We ran HSE06 on SrAl2P2 (space group P63/mmc) and found that its calculated minimum vertical gap between the valence and conduction bands is 2.04 eV.
We ran GGA-PBEsol on L12 ScAl3 (space group Pm-3m) (+2.4% biaxial strain in the (111) plane) and found that its phonon-limited in-plane resistivity ρ$_{ab}$ at 300 K is 8.346 μΩ cm, its e-ph resistivity at 300 K (I ∥ c) is 7.987 μΩ cm, its e-ph coupling constant is 0.243 and its electronic MFP λ$_e$ (T = 300 K) is 17.44 nm.
We ran r²SCAN on CdFe2SiN4 (space group Pmn21) and found that its largest local moment is 3.44 Bohr magnetons, its saturation magnetisation μ_0M_s is 0.00 T and its magnetic energy difference ΔE = E$_{other}$ − E$_{FM}$ (lowest-energy other order) is -464 meV per magnetic atom.
We ran r2SCAN+D4 on tetragonal cadmium diarsenide (space group I4$_1$22, no. 98) and found that its cell volume per atom is 25.0 Å^3/atom.